First-principles data

delafossite AgAlO2 (R-3m), P = 3 GPa; PET-OMAD-S (machine-learned potential); lowest q = 0 optical phonon frequency ν_opt (minus sign if imaginary) 94.66 1/cm; mean linear expansion coefficient α at 300 K 6.931 ppm/K; α⊥c(300 K) 9.109 ppm/K; αc at 300 K 2.574 ppm/K; macroscopic Grüneisen parameter at 300 K 1.297; Cp (300 K) 73.72 J/(mol K)